Computed values

RaTeI (P4bm, #100), gap: HSE06, wavelength: 589, thickness: 500 by an independent-particle absorption spectrum with spin-orbit coupling (r²SCAN, with HSE06's shift) => theoretical absorption onset offset E_onset − E_g including SOC 0.06 eV, refractive index at 589 nm including spin-orbit coupling 2.44, birefringence Δn at 589 nm including spin-orbit coupling 0.314